Calculated properties

crystal	symmetry	system	theory	remark	result
CsCu$_2$TcCl$_8$	C2/m, no. 12	-	r2SCAN with spin–orbit coupling	-	spin magnetisation 0.08 T
RbBiP$_2$S$_6$	P2$_1$, no. 4	-	r2SCAN+rVV10	-	hole mass (at 4° from c) 1.6 m_e; hole mass (at 4° from the normal to the bc plane) 3.4 m_e; hole mass (along b) 5.1 m_e
YAuSn	P6$_3$mc, no. 186	-	DFT (r2SCAN)	-	interband ε2 (3 eV) 14; interband ε2 (5 eV) 8.4
Al$_2$Ir	I4$_1$/amd, no. 141	using the Al$_2$Cu cell parameters	DFT (r2SCAN)	-	density of states within about 0.2 eV of the Fermi level 0.338 states/eV per atom
Cs$_6$AgAuSe$_2$	P$\bar{6}$m2, no. 187	-	hybrid DFT (HSE06)	-	volume 61.1 Å³/atom
CsAg3Se2	C2/m	-	DFT (r2SCAN)	-	density 6.43 g/cm³; energy above competing phases -18 meV/atom; cohesive energy 2.93 eV/atom
Ba$_{31}$O$_{30}$(OH)Br	C2, no. 5	-	DFT (r2SCAN)	-	formation energy -2.70 eV/atom
monoclinic Fr2CeAg2Te4	C2/m, #12	-	r2SCAN+rVV10	-	mean electron effective mass 28.00 m_e
HfPd$_2$Zn$_3$	P4mm, no. 99	-	DFT (r2SCAN)	-	permittivity at 633 nm (ε1) -6.3; permittivity at 633 nm (ε2) 12
ZnCd$_3$SSe$_2$Te	Cm, no. 8	ε_[010] = +1%, uniaxial	Stillinger-Weber (force field)	-	volume 27.1 Å³/atom
BaB$_2$C$_2$	I4/mcm, no. 140	evaluated at temperature T = 600 K	DFT (r2SCAN)	-	median free path (heat carriers) 12 nm; median speed (heat carriers) 6.5 km/s; median lifetime (heat carriers) 1.5 ps
Zn$_2$TeS	Cm, no. 8	-	DFT (r2SCAN)	-	static dielectric constant 10.0
Lu3Al5O12	Ia-3d	-	DFT (r2SCAN)	-	highest polar longitudinal frequency 869 cm-1
Mg$_6$CdZnO$_8$	P4/mmm, no. 123	$\mathrm{V_{O}}$, 2f site at (0, 0.5, 0)	r2SCAN with HSE06 band edges	further charges may be stable	zero phonon line (electron capture at charge +1) 2.07 eV; relaxation energy (electron capture at charge +1) 1.02 eV; mean phonon energy (electron capture at charge +1) 47 meV; lower bound on the Huang Rhys factor (electron capture at charge +1) 21.6; classical barrier to nonradiative capture (electron capture at charge +1) 0.28 eV; emission peak if radiative (electron capture at charge +1) 1.06 eV
Rb2MoO2S2	C2/c	-	r2SCAN+rVV10	-	field gradient Vzz (S) 3.38 ×10²¹ V/m²; field gradient's asymmetry (S) 0.69; quadrupole coupling size (S) 5.67 MHz; highest NQR line (S) 3.05 MHz
ZnGa$_2$Te$_3$Se	P1, no. 1	holes	r2SCAN with spin–orbit coupling	-	Seebeck coefficient at 900 K (doping 1e+18 per cm³) 630 μV/K; Seebeck coefficient at 900 K (doping 1e+19 per cm³) 435 μV/K; Seebeck coefficient at 900 K (doping 1e+20 per cm³) 253 μV/K; Seebeck coefficient at 900 K (doping 1e+21 per cm³) 112 μV/K
cubic ScPd$_3$(111) on top of L12 VRh$_3$(111)	-	-	r2SCAN+rVV10	-	work of separation 4.57 J/m²; shortest distance across 2.72 Å; contact potential -0.51 eV
ScI$_3$	R$\bar{3}$, no. 148	substitutional vanadium impurity at the Sc site, in the growth environment that most promotes this defect	r2SCAN+rVV10 with HSE06 band edges	-	formation energy with Fermi level at valence band top (charge +2) 1.17 eV; formation energy with Fermi level at valence band top (charge +1) 0.67 eV; formation energy with Fermi level at valence band top (charge 0) 0.93 eV; formation energy with Fermi level at valence band top (charge -1) 2.40 eV
MgHg$_3$Se$_2$Te$_2$	Cmm2, no. 35	neutral $\mathrm{Hg_{Mg}}$, supercell size: 32 atoms, reference: pure elements	DFT (LDA)	-	formation energy 1.69 eV
Mg3NiSb	R3m	-	r2SCAN+rVV10	the magnetic order is undecided	largest atomic moment 0.44 μB; size of the spin polarisation at Fermi level 10 %
Sc$_2$Pt$_8$Bi	P4/mmm, no. 123	-	DFT (LDA)	-	density of states within about 0.4 eV of the Fermi level 0.464 states/eV per atom
Eu$_2$NiMnO$_6$	P2$_1$/c, no. 14	-	r2SCAN+U shifted to the HSE06 gap	-	calculated onset above band gap 0.08 eV; onset of direct absorption at 10 per μm 2.37 eV; direct absorption at 589 nm 0.00 per μm; efficiency of an ideal solar cell 0.5 μm thick by direct absorption 16.2 %
Ta2Cr4Ge3C3	C2/c	-	DFT (r2SCAN)	-	states at the Fermi level per eV per atom of its element (Ta 5d) 0.61; states at the Fermi level per eV per atom of its element (Cr 3d) 1.12; states at the Fermi level per eV per atom of its element (Ge 4s) 0.017; states at the Fermi level per eV per atom of its element (Ge 4p) 0.16; states at the Fermi level per eV per atom of its element (C 2p) 0.087
BaSrSi$_4$	C222$_1$, no. 20	-	DFT (r2SCAN)	-	permittivity at 633 nm (ε1) 20; permittivity at 633 nm (ε2) 22